Simulation summary

1. NbMo$_6$ [R$\bar{3}$m, #166]: DFT-r2SCAN unit cell volume (hexagonal axes) 334.4 Å³, number of formula units Z 3
2. In2Al2AsSb3 [P3m1]: LAK volume of the conventional unit cell 257.0 Å³, number of atoms in the cell 8
3. rocksalt InSe [Fm$\bar{3}$m, #225]: PBE+D3(BJ) unit cell volume 199.2 Å³, number of atoms in the cell 8
4. DyAg2In [Fm-3m, no. 225]: DFT-PBE unit-cell volume (Z = 4) 342.7 Å³